First-principles data

| Formula | Space group | System | Method | Sommerfeld coefficient [mJ/(mol K²)] |
|---|---|---|---|---|
| tetragonal RhNi₆Ag | P4/mmm | lattice fixed to that of RhNi₆Cu | PBEsol+DMFT | 64.816 |
| tetragonal Mg₂ZrNi₄Ge | P4/mmm | - | PBEsol+DMFT | 12.784 |
| cubic VFe₄Pd | F-43m | - | PBEsol+DMFT | 179.76 |
| BaMnAlIn2 | P4/mmm | - | PBEsol+DMFT | 7.545 |
| orthorhombic titanium monosulphide (TiS) | Cmcm | - | PBEsol+DMFT | 4.776 |
| tetragonal IrCoGa₂ | P4/mmm | (1 1 0) surface plane, 8.3 Å thick | PBEsol+DMFT | 10.080 |
| rhombohedral ZrTaCr₂C₄ | R-3m | - | PBEsol+DMFT | 28.504 |
| trigonal Pd₂Au₇ | P-31m | - | PBEsol+DMFT | 6.273 |